## pyrite-type GeN2 (Pa-3)
RS-DDH results
calculated lowest direct bandgap: 4.329 eV

## AgBiSTe (R3m), on the lattice of NaBiSTe
HSE06 results
calculated lowest direct bandgap: 1.445 eV

## SrCF (C2/m)
HSE06 results
calculated lowest direct bandgap: 5.217 eV

## MgF2 (Pbcn)
r²SCAN results
calculated lowest direct bandgap: 8.315 eV
experimental value: MgF2 (P42/mnm): optical gap 11.8 eV (single crystal, approximate one-photon absorption edge)

## La3O4At (P4/mmm)
PBEsol results
calculated lowest direct bandgap: 2.935 eV

## Pb2SeBr2 (R-3m), -2.4% uniaxial strain along [1-100]
HSE06 results
calculated lowest direct bandgap: 2.029 eV

## K2NiH4 (I4/mmm), on the lattice of Rb2NiH4
SCAN results
calculated lowest direct bandgap: 1.485 eV

## BaAg2SnS4 (I222), -3.6% uniaxial strain along [010]
r²SCAN results
calculated lowest direct bandgap: 1.284 eV

## calcium carbonate (CaCO3) (R32)
DD-PBE0 results
calculated lowest direct bandgap: 9.328 eV

## HgZnSeS (Cc), +2.4% uniaxial strain along [010], other dimensions held
DSH results
calculated lowest direct bandgap: 1.409 eV

## SnSeO (P31), +1% biaxial strain in the (0001) plane, other dimensions held
HSE06 results
calculated lowest direct bandgap: 2.335 eV

## BaMoS4 (I41/a), +2.4% biaxial strain in the (001) plane, other dimensions held
HSE06 results
calculated lowest direct bandgap: 2.061 eV
elastic strain energy: 6.177 meV atom⁻¹
⟨σ∥⟩ (tension positive): 1.463 GPa